First-principles data

BaMg2CrN4 in No. 31 | DFT-r2SCAN | shear modulus: 43.7 GPa | Young's modulus: 115 GPa | Poisson ratio: 0.32 | density: 4.28 g/cm³ | hydrostatic bulk modulus: 101 GPa | universal anisotropy index: 1.2
Sc8MgC5 in No. 12 | DFT-r2SCAN | shear modulus: 52.4 GPa | Young's modulus: 132 GPa | Poisson ratio: 0.26 | density: 3.13 g/cm³ | hydrostatic bulk modulus: 88.9 GPa | universal anisotropy index: 0.74
Tb2Re3Si5 in P4/mnc | DFT-r2SCAN | shear modulus: 96.6 GPa | Young's modulus: 245 GPa | Poisson ratio: 0.27 | density: 10.2 g/cm³ | hydrostatic bulk modulus: 172 GPa | universal anisotropy index: 0.14
MgCd2Se3 in No. 44 | r2SCAN+rVV10 | shear modulus: 15.3 GPa | Young's modulus: 41.8 GPa | Poisson ratio: 0.37 | density: 4.88 g/cm³ | hydrostatic bulk modulus: 52.7 GPa | universal anisotropy index: 1.3
SrPd4O5 in I4/m | DFT-PBEsol | shear modulus: 26 GPa | Young's modulus: 73 GPa
TiCo5 in No. 65 | DFT-r2SCAN | shear modulus: 81 GPa | Young's modulus: 214 GPa
Hf2ZrFe4Si4 in No. 71 | DFT-r2SCAN | shear modulus: 102 GPa | Young's modulus: 251 GPa | Poisson ratio: 0.23 | density: 8.13 g/cm³ | hydrostatic bulk modulus: 154 GPa | universal anisotropy index: 0.39
Fe5CoGe2 in No. 224 | DFT-r2SCAN | shear modulus: 57 GPa | Young's modulus: 153 GPa
Sr3Ir2Sn4 in No. 12 | DFT-r2SCAN | shear modulus: 26.9 GPa | Young's modulus: 69.6 GPa | Poisson ratio: 0.29 | density: 7.60 g/cm³ | hydrostatic bulk modulus: 54.6 GPa | universal anisotropy index: 0.85
LiZr4O4N2 in No. 10 | DFT-r2SCAN | shear modulus: 60 GPa | Young's modulus: 152 GPa
CaLa4Y in P4/mmm | DFT-r2SCAN | shear modulus: 14.9 GPa | Young's modulus: 37.1 GPa | Poisson ratio: 0.24 | density: 4.96 g/cm³ | hydrostatic bulk modulus: 23.7 GPa | universal anisotropy index: 1.6
ScSe2 in No. 12 | DFT-r2SCAN | shear modulus: 30.3 GPa | Young's modulus: 79.1 GPa | Poisson ratio: 0.31 | density: 4.85 g/cm³ | hydrostatic bulk modulus: 66.2 GPa | universal anisotropy index: 1.3
Ta12TlGe3C6Se6 in No. 189 | DFT-r2SCAN | shear modulus: 32 GPa | Young's modulus: 85 GPa
LiScF4 (lithium scandium tetrafluoride) in No. 60 | DFT-r2SCAN | shear modulus: 43 GPa | Young's modulus: 108 GPa
YFeCoP2 in No. 119 | DFT-r2SCAN | shear modulus: 86.2 GPa | Young's modulus: 213 GPa | Poisson ratio: 0.24 | density: 6.34 g/cm³ | hydrostatic bulk modulus: 134 GPa | universal anisotropy index: 0.82
Fe2Rh3Pt3 in No. 47 | DFT-r2SCAN | shear modulus: 121 GPa | Young's modulus: 313 GPa | Poisson ratio: 0.29 | density: 14.8 g/cm³ | hydrostatic bulk modulus: 249 GPa | universal anisotropy index: 0.48
Hf2AlB in No. 194 | DFT-r2SCAN | shear modulus: 75 GPa | Young's modulus: 185 GPa
Co3Ir in No. 221 | DFT-r2SCAN | shear modulus: 107 GPa | Young's modulus: 277 GPa
BPO4 (boron phosphate) in No. 84 | r2SCAN+rVV10 | shear modulus: 20 GPa | Young's modulus: 53 GPa
Ag4Nb5MoO15F5 in P1 | r2SCAN+rVV10 | shear modulus: 33 GPa | Young's modulus: 86 GPa
ScFe2Pt9 in P4/mmm | DFT-r2SCAN | shear modulus: 95.7 GPa | Young's modulus: 253 GPa | Poisson ratio: 0.32 | density: 17.6 g/cm³ | hydrostatic bulk modulus: 238 GPa | universal anisotropy index: 0.37
Mg4Ir2InSn in No. 187 | DFT-r2SCAN | shear modulus: 36.0 GPa | Young's modulus: 96.3 GPa | Poisson ratio: 0.34 | density: 7.74 g/cm³ | hydrostatic bulk modulus: 95.8 GPa | universal anisotropy index: 0.55
CuAlCr4S8 in No. 216 | DFT-r2SCAN | shear modulus: 47.8 GPa | Young's modulus: 123 GPa | Poisson ratio: 0.29 | density: 3.76 g/cm³ | hydrostatic bulk modulus: 98.3 GPa | universal anisotropy index: 0.09
Fe2Pd4Pt3 in No. 12 | DFT-r2SCAN | shear modulus: 68.1 GPa | Young's modulus: 184 GPa | Poisson ratio: 0.35 | density: 14.2 g/cm³ | hydrostatic bulk modulus: 209 GPa | universal anisotropy index: 1.1